monoclinic Bi2CuO6Sb in P2_1/c, No. 14, antimony vacancy (V_Sb), under the most favorable growth conditions for the defect by r2SCAN with HSE06 band edges (remark: further charges may be stable) => defect formation energy at mid-gap 0.09 eV
monoclinic Ca2O16Te7 in C2, No. 5 by HSE06 => calculated min. direct gap 4.17 eV, calculated Eg (with SOC) 4.03 eV, D_calc 4.67 g/cc, energy relative to competing phases 68 meV/atom
tetradymite-type Sb2SeTe2, holes by HSE06 with spin–orbit coupling => Seebeck coefficient at 900 K and a carrier concentration of 1e+19 cm⁻³ 206 uV/K, Seebeck coefficient at 900 K and a carrier concentration of 1e+20 cm⁻³ 228 uV/K, Seebeck coefficient at 900 K and a carrier concentration of 1e+21 cm⁻³ 96 uV/K
orthorhombic CoCu2DyO7Ra2 in Pmmm, No. 47 by r2SCAN+U => formation energy per atom -2.12 eV/atom
tetragonal CuPt2Zn in I4/mmm, No. 139, (101) surface, terminated by half a layer of Pt over Cu by r²SCAN => vacuum work function 4.98 eV
tetragonal Cd4SSe2Te in P-4m2, No. 115 by HISS+SOC => calculated VBM–CBM gap 1.48 eV
triclinic Ge4S3Se in P-1, No. 2, (001) surface, terminated by 2 Ge over 2 S by r2SCAN+rVV10 => surface energy γ 0.26 J m-2
triclinic Ag2Au5Pt2 in P-1, No. 2 by r²SCAN => elastic modulus c44 26.9 GPa, elastic modulus c55 24.4 GPa, elastic modulus c66 43.8 GPa, elastic modulus c14 -0.6 GPa, elastic modulus c15 -11.2 GPa, elastic modulus c16 0.7 GPa